formula & measured & method & remark & result \\
\hline
amorphous Mg0.6Al0.4O1.2 on 3C-SiC & - & r2SCAN with hybrid band edges & a learned potential made the glass; this method failed its lab check & conduction band offset of Mg0.6Al0.4O1.2 with respect to 3C-SiC 2.461 eV; valence band offset of 3C-SiC with respect to Mg0.6Al0.4O1.2 1.717 eV \\
gold(111)/palladium diselenide monolayer junction & - & r2SCAN+rVV10 with HSE06 band edges & this method failed a lab check: a barrier's change between two contacts, against spectra & electron Schottky barrier 0.869 eV; hole Schottky barrier 1.376 eV \\
tin(100)/zirconia(210) (polar orthorhombic hafnia type) interface & - & r2SCAN+rVV10 with HSE06 band edges & - & electron Schottky barrier 1.87 eV \\
copper(001)/silicon nitride (0001) (α-silicon nitride type) interface & - & r2SCAN+rVV10 with HSE06 band edges & - & electron Schottky barrier 3.94 eV \\
hafnium nitride (100) on a CuPN2(101) substrate & - & r2SCAN+rVV10 with HSE06 band edges & this method failed a lab check: a barrier's change between two metals on one substrate & electron Schottky barrier 1.81 eV; hole Schottky barrier 1.48 eV \\
gold/gallium nitride (10-10) Schottky contact & Au on GaN: Schottky barrier for electrons 0.88 eV (n-type), Schottky barrier for holes 1.9 eV (chemically cleaned, air-exposed surface, SXPS) & r2SCAN with HSE06 band edges & this method failed its lab check & electron Schottky barrier 1.39 eV; hole Schottky barrier 1.76 eV \\
titanium nitride (100) on a lithium zinc phosphide (110) substrate & - & r2SCAN+rVV10 with HSE06 band edges & this method failed a lab check: a barrier's change between two metals on one substrate & electron Schottky barrier 0.737 eV; hole Schottky barrier 1.12 eV \\
lutetium/cadmium telluride (001) Schottky contact & - & r2SCAN with HSE06 band edges & this method failed a lab check: a barrier's change between two contacts on one III–V crystal; this method failed a lab check: a barrier's change between two nitrides or other such compounds on Si or Ge & electron Schottky barrier -0.09 eV; hole Schottky barrier 1.33 eV \\
a-Ta0.6Hf0.4O2.3 in contact with molybdenum disulfide monolayer & - & r2SCAN with hybrid band edges & a learned potential made the glass; this method failed its lab check & conduction band offset of Ta0.6Hf0.4O2.3 with respect to MoS2 1.571 eV; valence band offset of MoS2 with respect to Ta0.6Hf0.4O2.3 1.972 eV \\
tantalum diantimonide (001) on a SrAs(10-10) substrate & - & r2SCAN+rVV10 with HSE06 band edges & this method failed a lab check: a barrier's change between two metals on one substrate & electron Schottky barrier 0.01 eV; hole Schottky barrier 0.56 eV \\
La5Si3/indium phosphide (001) Schottky contact & - & r2SCAN with HSE06 band edges & this method failed its lab check & electron Schottky barrier 0.10 eV; hole Schottky barrier 1.23 eV \\
thallium(10-10)/antimonene monolayer junction & - & r2SCAN+rVV10 with HSE06 band edges & this method failed a lab check: a barrier's change between two contacts, against spectra & electron Schottky barrier 0.572 eV; hole Schottky barrier 0.897 eV \\